Computed values

BEEF-vdW predicts that Cu$_7$Al (P2/m, No. 10) has a volume of 12.6 Å³/atom.